Formula; Symmetry; Case; Functional; Calculated Kane energy at the minimum direct band gap [eV]
As8O11; P-1; -; r²SCAN; 0.04
Cs2Hg3Te4; Pbcn; gap: HSE06, wavelength: 589, thickness: 500; r²SCAN; 4.08
monoclinic MoO3; Pm; gap: HSE06, wavelength: 589, thickness: 500; r²SCAN+rVV10; 0.01
Rb2W2O7; P21/c; -; r²SCAN; 0.00
antifluorite Rb2Te; Fm-3m; -; r²SCAN; 4.72
Sb2Te2Se; R3m; gap: HSE06, wavelength: 589, thickness: 500; r²SCAN+D4; 0.71
Rb2CuVS4; Fddd; -; r²SCAN+rVV10; 0.19
triclinic Hg3SnF6; P-1; -; r²SCAN+rVV10; 2.18